Within MACE-MPA-0 (machine-learned potential), AlTl₃In₃As₇ [R3m] is found to have an elastic stiffness constant C44 of 12.81 GPa, an isotropic Poisson ratio (VRH) of 0.352, a speed of sound (longitudinal, polycrystalline) of 3.410 km/s, a S-wave velocity of the polycrystalline material of 1.630 km/s and a θD^el of 176.8 K.